Simulation summary

Q: What does r²SCAN give for hexagonal As3Ba2Mo3 (P-6m2)?
A: The unit cell volume is 388.6 Å³ and the number of atoms in the cell is 16.

Task: estimate the GGA-PBEsol result for orthorhombic Ga2GeO5 (Pnnm).
Answer: unit cell volume (Z = 4) 396.3 Å³ and volume per atom 12.38 Å³

Task: estimate the HSE result for BaY6Si3B6O24F2 (P3m1).
Answer: unit cell volume (Z = 1) 459.1 Å³

Q: What does GGA-PBE give for tetragonal PSY2 (P4/mmm)?
A: The unit cell volume (4 atoms) is 87.67 Å³.

Task: estimate the MACE-MPA-0 (machine-learned potential) result for tetragonal GePtSi (P4/nmm).
Answer: unit cell volume (Z = 2) 105.3 Å³

Q: What does optB88-vdW give for KNbO3 (Amm2)?
A: The unit cell volume is 131.9 Å³ and the number of formula units Z is 2.

Task: estimate the r²SCAN result for cubic Ni3Sn4Th3 (I-43d).
Answer: unit cell volume 900.4 Å³ and number of formula units Z 4

Q: What does r2SCAN+rVV10 give for monoclinic As4Ca8Cd3MgTe6 (Pm)?
A: The unit cell volume is 617.5 Å³ and the number of atoms in the cell is 22.

Task: estimate the GGA-PBEsol result for trigonal Co2NiSi6 (P-3m1).
Answer: unit cell volume 113.4 Å³ and number of formula units Z 1

Q: What does r2SCAN+rVV10 give for Cu2NiGeTe4 (I-42m)?
A: The unit cell volume (Z = 2) is 405.8 Å³ and the volume per atom is 25.36 Å³.

Q: What does DFT-LDA give for orthorhombic B2FeNi (Amm2)?
A: The unit cell volume (Z = 2) is 60.50 Å³.

Q: What does SevenNet-0 (machine-learned potential) give for monoclinic Cu2InO4Sc (P2/m)?
A: The unit cell volume (8 atoms) is 109.5 Å³.

Task: estimate the DFT-LDA result for orthorhombic HgPbSe4Sn2 (Pmmm).
Answer: unit cell volume 202.4 Å³ and number of atoms in the cell 8

Task: estimate the GGA-PBEsol result for Ti2PtAg (P4/mmm).
Answer: unit cell volume (4 atoms) 62.60 Å³

Task: estimate the MACE-MPA-0 (machine-learned potential) result for cubic Co7Cu (Fm-3m).
Answer: unit cell volume 353.4 Å³, number of atoms in the cell 32 and volume per atom 11.04 Å³

Q: What does PET-OMat-S (machine-learned potential) give for monoclinic O6Si2Sn (C2)?
A: The unit cell volume (18 atoms) is 268.0 Å³.